DFT-r2SCAN gives HfBi in P213 a cell volume V (Z = 4) of 191.0 Å³ and a volume per atom of 23.87 Å³.
DFT-PBE gives cubic NaLiSe in F-43m, #216 a unit cell volume (Z = 4) of 273.7 Å³ and a volume per atom of 22.81 Å³.
MACE-MPA-0 (machine-learned potential) gives zircon LuVO4 a conventional cell volume (Z = 4) of 317.5 Å³.
r2SCAN+rVV10 predicts that rhombohedral ZnPbO3 in R32, #155 has a unit cell volume (hexagonal axes, Z = 6) of 366.2 Å³.
r2SCAN+rVV10 gives rhombohedral K2LiAsI6 in R-3, #148 a conventional cell volume (hexagonal axes, Z = 3) of 1103 Å³.
DFT-PBEsol gives Li3Au in Fm-3m (remark: doubtful) a volume of the unit cell of 244.8 Å³, a number of atoms in the cell of 16 and a volume per atom of 15.30 Å³.
DFT-HSE06 predicts that tetragonal Sc3CoNiZn in I4/mmm, #139 (remark: doubtful: the cells may be in different spin or electronic states, so their differences needn't come from the stated change) has a conventional cell volume (24 atoms) of 394.1 Å³.
DFT-HSE06 predicts that tetragonal Sr4As2O in I4/mmm, #139 has a unit-cell volume (Z = 2) of 383.9 Å³ and a volume per atom of 27.42 Å³.